Calculated properties

Task: estimate the PBEsol result for L21 TaFe2Al.
Answer: volume 12.5 Å³/atom

Task: estimate the HSE06 result for V(Y) in CsYCdSe3 (space group Cmcm) (remark: further charges may be stable).
Answer: transition level above valence band (+1/-1) 0.94 eV, transition level below conduction band (+1/-1) 2.20 eV, transition level above valence band (-1/-3) 1.47 eV and transition level below conduction band (-1/-3) 1.67 eV

Q: What does r2SCAN+rVV10 and r2SCAN give for CaSb2F12 (space group C2) (remark: signs depend on the cell's orientation)?
A: The piezoelectric stress coefficient (e34) is -0.02 C/m² and the piezoelectric stress coefficient (e36) is 0.01 C/m².

Task: estimate the PBEsol result for Y3Co2Ga (space group P4/mmm) (-0.75% biaxial strain in the (001) plane).
Answer: lowest optical phonon at the zone centre (negative if imaginary) 67.52 cm⁻¹

Task: estimate the r²SCAN result for Ta2PdS5 (space group C2/m).
Answer: resistivity times mean free path along worst axis 165 ×10⁻¹⁶ Ω m²

Task: estimate the r2SCAN with hybrid band edges result for 4H-SiC covered by a-Al0.7Ta0.3O1.54N0.17 (remark: a learned potential made the glass).
Answer: hole barrier 2.303 eV

Task: estimate the PET-MAD-S 1.6 (machine-learned potential) result for beta-nickel monoaluminide (+1% uniaxial strain along [110]).
Answer: lowest optical phonon at the zone centre (negative if imaginary) 296.2 cm⁻¹

Task: estimate the r²SCAN result for MnZrS3 (space group P21/m).
Answer: largest spin moment within a sphere 4.22 μB

Task: estimate the r²SCAN result for Sr2LaF7 (space group P3m1).
Answer: mean Bader charge (Sr) 1.73 e, mean Bader charge (La) 2.39 e and mean Bader charge (F) -0.84 e

Task: estimate the r²SCAN result for MgRh4Zn2In (space group P4/mmm).
Answer: interband ε2 (0.5 eV) 24, interband ε2 (0.75 eV) 20, interband ε2 (1 eV) 14, interband ε2 (1.25 eV) 12, interband ε2 (1.5 eV) 12 and interband ε2 (2 eV) 14

Q: What does HSE06 with spin–orbit coupling give for conduction electrons in Mg2(BO3)F (space group Pnma)?
A: The Seebeck coefficient at 300 K (doping 1e+18 per cm³) is -397 μV/K, the Seebeck coefficient at 300 K (doping 1e+19 per cm³) is -207 μV/K and the Seebeck coefficient at 300 K (doping 1e+20 per cm³) is -65 μV/K.

Q: What does r2SCAN+rVV10 give for ordered Cs4Te0.5S0.5 (space group Fm-3m)?
A: The density is 2.64 g/cm³, the energy above competing phases is 141 meV/atom, the cohesive energy is 1.80 eV/atom and the states at Fermi level is 0.44 per eV per atom.

Q: What does a learned potential give for amorphous aluminum yttrium silicon oxide (Al0.49Y0.42Si0.09O1.545)?
A: The density is 3.944 g/cm³, the number density is 77.684 atoms/nm³ and the mean coordination of the cations is 5.228.

Q: What does PBEsol give for wurtzite cadmium(II) selenide (-1% biaxial strain in the (0001) plane)?
A: The lowest optical phonon at the zone centre (negative if imaginary) is 32.17 cm⁻¹, the mean lattice thermal conductivity at 300 K is 7.256 W/(m K), the lattice thermal conductivity across the c axis at 300 K is 6.742 W/(m K), the lattice thermal conductivity along the c axis at 300 K is 8.285 W/(m K) and the mean lattice thermal conductivity at 300 K with a single isotope of each element is 7.453 W/(m K).
Experiment gives unstrained CdSe (P63mc) a thermal conductivity of 0.063 W/(cm K) (300 K). Experiment gives unstrained CdSe (hexagonal, P63mc) a thermal conductivity of 6.9 W/(m K) (single crystal, along c). Experiment gives unstrained CdSe (hexagonal, point group 6mm, P63mc) a thermal conductivity of 6.2 W/(m K) (single crystal, in the basal plane, 293 K).

Q: What does r²SCAN give for NaCuMgS2 (space group P2/c)?
A: The r2SCAN gap without the coupling is 2.76 eV.

Task: estimate the G₀W₀@r2SCAN (with r2SCAN's spin-orbit coupling added) result for HgCd2Te3 (space group Cc).
Answer: calculated least direct gap by G0W0 with spin-orbit coupling 0.78 eV and calculated excess of the least direct gap over the band gap by G0W0 with spin-orbit coupling 0.00 eV